Simulation summary

Crystal & Space group & Case & Functional & Result \\
\hline
orthorhombic Y$_{4}$Ga$_{2}$O$_{9}$ & Pbcn & - & DFT-r2SCAN & electric field gradient (EFG) V$_{zz}$ at gallium nuclei -3.29 ×10²¹ V/m²; Ga quadrupolar asymmetry parameter η$_{Q}$ 0.48; unsigned quadrupole coupling constant (QCC) of Ga 13.6 MHz; highest ν$_{NQR}$(Ga) 7.05 MHz \\
tetragonal Ca$_{2}$CuFeO$_{3}$S & P4/nmm & - & DFT-r2SCAN & B/G 2.01; longitudinal elastic wave velocity (v$_{l}$) 6.50 km s⁻¹; transverse wave speed c$_{T}$ 3.55 km s⁻¹; average sound speed v$_{avg}$ 3.96 km s⁻¹; Debye temperature 495 K; amorphous limit of the lattice thermal conductivity 1.3 W/m-K \\
Ti3WIr2 & Cmmm & - & DFT-r2SCAN & imaginary part of the interband dielectric function at 0.5 eV 50; imaginary part of the interband dielectric function at 0.75 eV 37; imaginary part of the interband dielectric function at 1 eV 41; imaginary part of the interband dielectric function at 1.25 eV 41; imaginary part of the interband dielectric function at 1.5 eV 42; imaginary part of the interband dielectric function at 2 eV 41 \\
monoclinic Ca$_{2}$NiSi$_{2}$ & C2/m & - & DFT-r2SCAN & DOS(E$_{F}$) 0.52 per eV per atom \\
Rb2S2 & P-62m & N on S's site, site 2e at 0 0 0.32, in the growth that favours it most & r2SCAN+rVV10 with HSE06 band edges & formation energy with the Fermi level at midgap 3.34 eV \\
CsLiAc2O4 & Cmcm & - & DFT-r2SCAN & convex hull distance ΔE$_{hull}$ 14 meV atom⁻¹; cohesive energy 5.43 eV per atom; D$_{calc}$ 7.04 g cm⁻³; formation energy E$_{f}$ calculated with spin–orbit coupling (SOC) -2.849 eV per atom \\
monoclinic CsRbFe$_{2}$I$_{8}$ & C2/m & - & r2SCAN+U+rVV10 & electric field gradient (EFG) V$_{zz}$ at cesium nuclei -5.80 ×10²¹ V/m²; Cs quadrupolar asymmetry parameter η$_{Q}$ 0.00; unsigned quadrupole coupling constant (QCC) of Cs 0.481 MHz; highest ν$_{NQR}$(Cs) 0.103 MHz; electric field gradient (EFG) V$_{zz}$ at rubidium nuclei 3.53 ×10²¹ V/m²; Rb quadrupolar asymmetry parameter η$_{Q}$ 0.79 \\
monoclinic CsLiBeCl$_{4}$ & P2$_{1}$/m & - & r2SCAN + SOC & spin splitting of the valence band 0.00 meV; valence-band spin-splitting strength α$_{v}$ 0.00 eV Å; conduction-band spin splitting 0.00 meV; spin-splitting strength α in the conduction band 0.00 eV Å \\
Ra2PO2N2H & P212121 & - & DFT-HSE06 & calculated band-gap energy 4.51 eV \\
orthorhombic MoRu$_{3}$P$_{2}$ & Pmn2$_{1}$ & (001) face & DFT-r2SCAN & surface formation energy 2.40 J/m² \\
orthorhombic Sc$_{3}$InB$_{4}$ & Pmmm & - & DFT-r2SCAN & colour parameter L* 72; color coordinate a* -2; CIELAB yellow-blue coordinate b* 1; chroma in the CIE L*a*b* colour space 2 \\
hexagonal V$_{5}$Ge$_{3}$B & P6$_{3}$/mcm & - & DFT-r2SCAN & root-mean-square displacement of V along one axis at 298 K 0.059 Å; root-mean-square displacement of Ge along one axis at 298 K 0.060 Å; root-mean-square displacement of B along one axis at 298 K 0.076 Å \\